First-principles data

According to PBEsol+DMFT at 600 K with a fixed double counting, paramagnetic, orthorhombic AlFeMn2Ti2 (Cmcm, #63) (double counting: fixed, bands: pbesol, kelvin: 600) has a paramagnetic DMFT band gap of 0.0 eV, a m*/m_band (DMFT) of 2.48, an electronic specific heat coefficient γ per formula unit from dynamical mean-field theory of 57.7 mJ/(mol K²), a maximum single-axis long-lived local moment of the paramagnetic phase from DMFT of 1.40 μ_B and a largest instantaneous local magnetic moment along one axis from DMFT of 2.46 μ_B.